Computed values

InGa2Al3P6 (indium gallium aluminum phosphide) (No. 156) / GFN1-xTB (tight binding) / lowest optical-branch frequency at the BZ center (negative for an imaginary mode): 37.24 cm⁻¹
Sc2BaSi3O10 (No. 11), N substituting for O, Wyckoff position 4f (0.46, 0.14, 0.17) / DD-RSH-CAM / (0/-1) charge transition level above the VBM: 3.98 eV / (0/-1) charge transition level below the CBM: 4.80 eV